First-principles data

PET-MAD-S 1.6 (machine-learned potential) predicts that Cu₂Si (Cmcm, no. 63) has a Debye temperature from elastic constants of 304.7 K. r²SCAN gives the Ba–Ti exchange defect in rhombohedral BTO (charge: 0) (remark: ends as another defect, in which an exchanged atom lies far from the site that it was given) an E_f (close antisite pair) of 5.73 eV. r2SCAN shifted to the HSE06 gap+SOC predicts that Pb(OH)Cl (lead hydroxychloride) (Pnma, no. 62) has a RI at 589 nm (along a) of 2.12, a refractive index nb at 589 nm of 2.18 and an index of refraction for c-polarized light (589 nm) of 2.19. r²SCAN gives NaBaPtH₃ (P6₃/mmc, no. 194) an E_hull of 30 meV atom⁻¹, an E_coh of 3.18 eV atom⁻¹, a mass density of 6.05 g/cm³ and a formation energy per atom including spin-orbit coupling of -0.538 eV atom⁻¹.